When body-centered cubic Ba is calculated with rSCAN, the cell volume is 132.8 Å³, the number of atoms in the cell is 2 and the volume per atom is 66.38 Å³.
We ran r2SCAN meta-GGA on Ag2CdSnSe3S (P1) and found that its cell volume is 217.0 Å³ and its number of formula units Z is 1.
We ran GGA-PBEsol on C2 Si1 Ti1 (P3m1) and found that its cell volume (Z = 1) is 46.00 Å³.
When Ag1 Br12 Ta2 (P-1) is calculated with rVV10, the cell volume is 448.4 Å³, the number of formula units Z is 1 and the volume per atom is 29.90 Å³.
We ran SevenNet-l3i5 (machine-learned potential) on Co1 Fe1 Te2 (Imm2) and found that its cell volume is 278.2 Å³ and its number of formula units Z is 4.
We ran GGA-PBEsol on Mn2 Nb1 O7 V1 (Cm) and found that its cell volume is 285.0 Å³, its number of formula units Z is 2 and its volume per atom is 12.96 Å³.
When MgSn3Te4 (Pm-3m) is calculated with r2SCAN meta-GGA, the cell volume (8 atoms) is 247.4 Å³.
When Co2 Fe2 Mn3 (R3m) is calculated with SevenNet-0 (machine-learned potential), the cell volume (hexagonal axes) is 225.4 Å³ and the number of atoms in the cell is 21.